DFT results

compound & symmetry & method & remark & result \\
\hline
orthorhombic InZn6Cu6 & Immm, No. 71 & r²SCAN & - & mean Bader charge (Cu) -0.21 e; mean Bader charge (Zn) 0.14 e; mean Bader charge (In) 0.42 e \\
TaWO4 & Cmmm & HSE06 & - & calculated least direct gap 0.73 eV \\
CdInGaSe2Te2 & C2 & AM05 & doubtful: it includes the strain energy of another functional's geometry & formation energy -0.45 eV per atom \\
monoclinic GaRhY2 & P21/m, No. 11 & r²SCAN & - & elastic constant (C11) 106 GPa; elastic constant (C12) 77.3 GPa; elastic constant (C13) 68.5 GPa; elastic constant (C22) 102 GPa; elastic constant (C23) 77.1 GPa; elastic constant (C33) 81.3 GPa \\
cubic CrMn2Si & Fm-3m, No. 225 & r²SCAN & - & wavelength (dip in reflectance) 520 nm; reflectance (dip in reflectance) 43 % \\
tetragonal PdRh3Y2Ge4 & P-4m2, No. 115 & r²SCAN & - & absorption of a small sphere in water (400 to 700 nm) 23 μm²/μm³; absorption of a small sphere in water (700 to 1350 nm) 5.8 μm²/μm³ \\
tetragonal ZnPd2Y3 & P4/mmm, No. 123 & r²SCAN & - & volume 21.8 Å³ per atom \\
tetragonal SnCdLi2Se4 & I-42m, No. 121 & HSE06 & - & formation energy -0.91 eV per atom \\